DFT results

Task: estimate the optPBE-vdW result for Co2PtPd8 in C2/m.
Answer: magnetic moment per atom 0.62 Bohr magnetons per atom

Q: What does r2SCAN+U give for TiV$_{15}$O$_{24}$ in P1?
A: The average atomic basin volume of titanium from Bader analysis is 7.0 Å³, the average atomic basin volume of vanadium from Bader analysis is 8.0 Å³ and the average atomic basin volume of oxygen from Bader analysis is 11.7 Å³.

Q: What does r2SCAN+U shifted to the HSE06 gap give for MnVO$_4$ in Pc?
A: The calculated onset energy in excess of the band gap E$_g$ is 0.14 eV, the E$_{onset}$ (direct absorption, α = 10/μm) is 2.13 eV, the direct absorption coefficient at 589 nm is 6.2 per μm and the limiting efficiency of a 0.5-micrometre-thick solar cell based on the direct absorption spectrum is 22.3 %.

Task: estimate the r2SCAN result for CaMg2WN4 in Pmn21 (remark: signs depend on the cell's orientation).
Answer: linear electro-optic coefficient r$_{13}$ -1.14 pm/V, linear electro-optic coefficient r$_{51}$ -0.90 pm/V, linear electro-optic coefficient r$_{33}$ 0.63 pm/V, linear electro-optic coefficient r$_{42}$ -0.54 pm/V and linear electro-optic coefficient r$_{23}$ -0.51 pm/V

Q: What does r2SCAN give for In$_3$GaPAs$_3$ in Amm2 (remark: doubtful: the gap is so narrow that the bands may be crossed or inverted)?
A: The calculated band gap is 0.13 eV.

Task: estimate the HLE16 result for LiK$_2$BiCl$_6$ in R3.
Answer: calculated band gap 4.54 eV

Q: What does MS-PBEl give for an Al substitutional on Ni in MgNi$_2$P$_2$ in I4/mmm (1 in 10) (remark: doubtful: it includes the strain energy of another functional's geometry)?
A: The substitution energy E$_{sub}$ is 1.27 eV.

Q: What does r2SCAN+U give for BiMnVO$_5$ in P-1?
A: The second-order elastic constant C$_{11}$ is 101 GPa, the second-order elastic constant C$_{12}$ is 34.0 GPa, the second-order elastic constant C$_{13}$ is 33.2 GPa, the second-order elastic constant C$_{22}$ is 112 GPa, the second-order elastic constant C$_{23}$ is 30.2 GPa and the second-order elastic constant C$_{33}$ is 106 GPa.

Task: estimate the r2SCAN result for Y$_2$Pd$_6$Si in R-3m.
Answer: ρλ figure of merit along the worst transport axis 25.0 ×10⁻¹⁶ Ω m²

Q: What does r2SCAN+rVV10 give for GeSiN$_2$S in C2?
A: The formation energy from the elements is -0.73 eV per atom.

Task: estimate the r2SCAN+rVV10 result for the B2 lead monotelluride(211) surface (terminated by PbTe over PbTe).
Answer: electron work function 4.39 eV
In experiments on PbTe (cubic, Fm-3m), the work function is 5 eV (298 K).

Q: What does r2SCAN give for RuCoNi2Al6 in P3m1?
A: The mass per unit volume is 5.219 g/cc, the ⟨d$_{NN}$⟩ is 2.425 Å, the cell length a is 4.034 Å, the lattice parameter c is 9.917 Å and the ⟨d$_{NN}$⟩ (Ni site, 11-fold coordination) is 2.560 Å.